DFT results

Within DFT (r2SCAN), Mg3Cu2Ga4 (#12) is found to have an elastic constant C46 of -17.4 GPa.
Within DFT (r2SCAN), Sc3Pd4 (#148) is found to have a reflectivity at 450 nm of 41 %, a reflectivity at 550 nm of 42 %, a reflectivity at 633 nm of 45 % and a reflectivity at 650 nm of 47 %.
LaPtGa (P63/mmc) was studied in DFT (r2SCAN), where its color coordinate L* equals 73, its CIELAB a* equals 12, its b* coordinate in CIELAB colour space equals 14 and its CIELAB chroma C* equals 18.
A V_Ga-F_i pair in GaN was studied in hybrid DFT (HSE06) (remark: v_Ga–F_i(0) can rearrange into a lower defect; v_Ga–F_i can rearrange into a lower defect), where its transition level ε(+/0) measured from the VBM equals 1.10 eV, its transition level ε(+/0) measured down from the CBM equals 2.09 eV, its transition level ε(0/-) measured from the VBM equals 1.58 eV and its transition level ε(0/-) measured down from the CBM equals 1.62 eV.